Computed values

TiPd6Pt (space group P4/mmm) was studied in r²SCAN, where its energy above hull equals 63 meV/atom, its cohesive energy equals 4.73 eV/atom, its states at Fermi level equals 0.95 per eV per atom, its unenhanced Sommerfeld coefficient equals 17.92 mJ/(mol K²), its density equals 12.28 g/cm³ and its formation energy with spin-orbit coupling equals -0.360 eV/atom.

Within r²SCAN, monoclinic V8CrMn2 (space group C2/m, no. 12) is found to have an energy above hull of 48 meV/atom, a cohesive energy of 4.34 eV/atom, a states at Fermi level of 1.06 per eV per atom, an unenhanced Sommerfeld coefficient of 27.4 mJ/(mol K²) and a density of 6.69 g/cm³.

monoclinic Sr3NiGa3 (space group C2/m, no. 12) was studied in r²SCAN, where its energy above hull equals 72 meV/atom, its cohesive energy equals 3.05 eV/atom, its states at Fermi level equals 0.61 per eV per atom, its unenhanced Sommerfeld coefficient equals 10.15 mJ/(mol K²) and its density equals 4.71 g/cm³.

cubic Pd3VTe4 (space group P-43m, no. 215) was studied in r2SCAN+rVV10, where its energy above hull equals 137 meV/atom, its cohesive energy equals 3.85 eV/atom, its states at Fermi level equals 0.69 per eV per atom, its unenhanced Sommerfeld coefficient equals 13.12 mJ/(mol K²), its density equals 6.91 g/cm³ and its formation energy with spin-orbit coupling equals -0.301 eV/atom.

tetragonal Ni7Ge2Si (space group I4/mmm, no. 139) was studied in r²SCAN, where its energy above hull equals 90 meV/atom, its cohesive energy equals 4.75 eV/atom, its states at Fermi level equals 0.44 per eV per atom, its unenhanced Sommerfeld coefficient equals 10.3 mJ/(mol K²) and its density equals 8.06 g/cm³.

Within r²SCAN, monoclinic Ag3TeSe4 (space group C2/m, no. 12) is found to have an energy above hull of 38 meV/atom, a cohesive energy of 2.67 eV/atom, a states at Fermi level of 0.51 per eV per atom, an unenhanced Sommerfeld coefficient of 9.52 mJ/(mol K²), a density of 7.08 g/cm³ and a formation energy with spin-orbit coupling of -0.047 eV/atom.

Within PBEsol+DMFT, Ti4RhCo3 (space group P4/mmm) is found to have an electronic heat capacity coefficient γ of 38.560 mJ/(mol K²).

Within PBEsol+DMFT, IrRh2Ni5 (space group I4/mmm) is found to have an electronic heat capacity coefficient γ of 55.528 mJ/(mol K²).